Simulation summary

compound & space group & case & functional & maximum PM-phase persistent d-shell moment [Bohr magnetons] & maximum instantaneous local moment of a d shell [Bohr magnetons] \\
\hline
Fe3PtNi4 & C2/m & -4.5% biaxial strain in the (010) plane & PBEsol+DMFT & 2.275 & 2.600 \\
MnNa$_2$SiSe$_4$ & P$\bar{4}$ & Si$_\text{Mn}^{0}$ (site 2 of 2), 32 atoms per supercell & PBEsol+DMFT & 4.796 & 4.818 \\